{"formula": "Au1 Cu3 Pd1", "sg": "C2/c", "xc": "DFT-r2SCAN", "energy above the convex hull [meV per atom]": 15, "atomization energy per atom [eV atom⁻¹]": 3.94, "density of states at the Fermi energy [per eV per atom]": 0.28, "Sommerfeld parameter γ from the bare DOS at EF [mJ/(mol K²)]": 3.30, "ρ [g/cc]": 12.24, "heat of formation with spin-orbit effects included [eV atom⁻¹]": -0.108}
{"formula": "La2 P1 Sb2 Sc2", "sg": "I4/mmm", "xc": "r2SCAN+rVV10", "energy above the convex hull [meV per atom]": 109, "atomization energy per atom [eV atom⁻¹]": 5.00, "density of states at the Fermi energy [per eV per atom]": 0.80, "Sommerfeld parameter γ from the bare DOS at EF [mJ/(mol K²)]": 13.23, "ρ [g/cc]": 5.52, "heat of formation with spin-orbit effects included [eV atom⁻¹]": -1.281}
{"formula": "Fe5 Mn3", "sg": "Pmm2", "xc": "DFT-r2SCAN", "energy above the convex hull [meV per atom]": 64, "atomization energy per atom [eV atom⁻¹]": 4.06, "density of states at the Fermi energy [per eV per atom]": 0.76, "Sommerfeld parameter γ from the bare DOS at EF [mJ/(mol K²)]": 14.40, "ρ [g/cc]": 7.47}
{"formula": "VRu", "case": "(110) film, about 13 Å thick", "xc": "PBEsol+DMFT", "Sommerfeld coefficient γ [mJ/(mol K²)]": 8.944}